| Crystal | Space group | System | Theory | Remark | Electronic specific heat coefficient [mJ/(mol K²)] |
|---|---|---|---|---|---|
| Ni2PdS4 | Cmmm | at 6 GPa | PBEsol+DMFT | - | 11.732 |
| Hf2Ti2O | P4/mmm | +1% uniaxial strain along [110] | PBEsol+DMFT | - | 9.790 |
| Ag1 Au1 Ca2 Co2 Ge4 | C222, No. 21 | - | PBEsol+DMFT | not the ground state | 43.69 |
| Mo1 P4 Ti4 W1 | P4/m, No. 83 | - | PBEsol+DMFT | - | 16.37 |